Computed values

According to r2SCAN, BaPd2Sn (space group Pnma) has a cell volume (Z = 4) of 389.8 Å³ and a volume per atom of 24.36 Å³. According to PBE, AuCu₃OS (space group R3m) has a unit cell volume (hexagonal axes, Z = 3) of 316.5 Å³.